Calculated properties

BEEF-vdW predicts that rhombohedral B4C in R-3m has a conventional cell volume (hexagonal axes) of 334.3 Å³, a number of atoms in the cell of 45 and a volume per atom of 7.430 Å³.

DFT (r2SCAN) predicts that Be2Os4Si3 in I4mm has a unit cell volume (Z = 2) of 212.2 Å³.

DFT-LDA predicts that PbSnSeTe in Pmn21 has a cell volume V of 230.9 Å³ and a number of formula units Z of 2.

DFT (PBEsol) gives Si2GeO6 in C2 a cell volume V of 235.5 Å³, a number of formula units Z of 2 and a volume per atom of 13.08 Å³.

rVV10 gives PtSn2Se6 in P-31m a unit cell volume (9 atoms) of 231.3 Å³.

DFT (r2SCAN) predicts that K2S5 in C2/m has a unit cell volume of 349.1 Å³ and a number of formula units Z of 2.

hybrid DFT (HSE06) predicts that full-Heusler InNi2Ti has a unit-cell volume (16 atoms) of 222.7 Å³ and a volume per atom of 13.92 Å³.

PET-MAD-S 1.6 (machine-learned potential) predicts that Ti4C2AsSe in P-6m2 has a unit-cell volume of 107.0 Å³ and a number of formula units Z of 1.

DFT (r2SCAN) gives CoRb2Si3O9 in P63/m a volume of the unit cell (30 atoms) of 386.7 Å³.

SCAN+rVV10 gives CsKLiBi in R3m a unit-cell volume (hexagonal axes, 12 atoms) of 503.5 Å³ and a volume per atom of 41.96 Å³.

DFT (PBEsol) predicts that AlGaPSb in Pmm2 has a volume of the unit cell of 97.13 Å³ and a number of atoms in the cell of 4.

DFT-LDA gives SnGe7 in P-4m2 a unit-cell volume of 185.4 Å³ and a number of atoms in the cell of 8.

DFT (r2SCAN) gives Ta4Pb5O15 in P-3c1 a volume of the unit cell of 649.0 Å³, a number of atoms in the cell of 48 and a volume per atom of 13.52 Å³.

DFT (r2SCAN) gives ThBeO3 in Pm-3m a volume of the unit cell (5 atoms) of 48.30 Å³.

DFT (r2SCAN) gives BeCsP in P63/mmc a unit-cell volume of 145.9 Å³, a number of atoms in the cell of 6 and a volume per atom of 24.32 Å³.

DFT (PBE) predicts that Ga2CoTe4 in P-42m has a volume of the conventional unit cell (Z = 1) of 212.0 Å³ and a volume per atom of 30.29 Å³.

DFT (PBEsol) predicts that spinel GeSi2N4 has a cell volume V (56 atoms) of 492.2 Å³.

SOGGA gives Zn3LaSi in Fmm2 a unit cell volume of 359.5 Å³ and a number of formula units Z of 4.

DFT (r2SCAN) predicts that CuAgSr2Se4 in C2/m has a unit cell volume of 435.0 Å³, a number of atoms in the cell of 16 and a volume per atom of 27.19 Å³.

PET-OMAD-S (machine-learned potential) gives As2Se5 in Fdd2 a cell volume V of 1623 Å³, a number of atoms in the cell of 56 and a volume per atom of 28.98 Å³.

r²SCAN+rVV10 predicts that InGeSbSe4 in R3m has a cell volume V (hexagonal axes) of 531.0 Å³ and a number of formula units Z of 3.

vdW-DF2 gives SrSeO4 in P21/c a cell volume (24 atoms) of 375.1 Å³ and a volume per atom of 15.63 Å³.

PBE+U gives V2CuAgO6 in Cmcm a unit cell volume (40 atoms) of 421.2 Å³ and a volume per atom of 10.53 Å³.

revPBE+D3(BJ) predicts that BiLiO2 in R-3m has a unit-cell volume (hexagonal axes) of 156.6 Å³, a number of atoms in the cell of 12 and a volume per atom of 13.05 Å³.

HSE12s gives Al3CuLu2 in Cm a conventional cell volume of 235.7 Å³, a number of atoms in the cell of 12 and a volume per atom of 19.64 Å³.

DFT (r2SCAN) gives Mn2Au4Pd3 in C2/m (remark: not the ground state) a volume of the conventional unit cell (18 atoms) of 289.2 Å³.

DFT (PBEsol) predicts that Mo3Ta in Immm has a unit-cell volume of 126.8 Å³ and a number of formula units Z of 2.

DFT (r2SCAN) predicts that TlH3F4 in R-3c has a unit cell volume (hexagonal axes) of 622.1 Å³ and a number of formula units Z of 6.

r²SCAN+rVV10 predicts that HfPI in P3m1 has a conventional cell volume of 82.16 Å³ and a number of formula units Z of 1.

DFT (r2SCAN) gives WBa3O6 in Fm-3m a unit-cell volume of 693.6 Å³, a number of formula units Z of 4 and a volume per atom of 17.34 Å³.

hybrid DFT (HSE06) gives Sr2Ba2O3 in Cmm2 a volume of the unit cell of 404.4 Å³ and a number of formula units Z of 2.

r²SCAN+U+rVV10 predicts that MnKO2 in C2/m has a conventional cell volume (8 atoms) of 102.5 Å³ and a volume per atom of 12.81 Å³.